First-principles data

compound & method & unit cell volume [Å³] & number of atoms in the cell & volume per atom [Å³] \\
\hline
4H-silicon & PET-OMat-S (machine-learned potential) & 163.4 & 8 & 20.42 \\